Calculated properties

Compound & Space group & Theory & Maximum polar-mode LO frequency ωLO [1/cm] \\
\hline
zinc tetracyanoborate & P-3m1, no. 164 & r2SCAN and r2SCAN+rVV10 & 2344 \\
Mn1 N2 Sr1 & P2_1/c, no. 14 & r2SCAN+U and HSE06 & 711 \\
Co2 O6 Sc1 Sn1 & R3, no. 146 & r2SCAN+U and HSE06 & 702 \\
BaAl(BO3)F2 & P-62c & r2SCAN meta-GGA & 1383 \\
Ga1 In1 S3 Se1 Zn1 & P1, no. 1 & r2SCAN meta-GGA & 369 \\
B6 Ba2 Mg1 O12 & R-3, no. 148 & r2SCAN meta-GGA & 1539 \\
aluminum monoselenide & P6_3mc, no. 186 & r2SCAN and r2SCAN+rVV10 & 461 \\
barium tetragermanate-type BaSi4O9 & P321, no. 150 & r2SCAN meta-GGA & 1105 \\